First-principles data

According to HSE03, LaBiScAlO6 (#146) has a cell volume per atom of 12.1 Å³ per atom.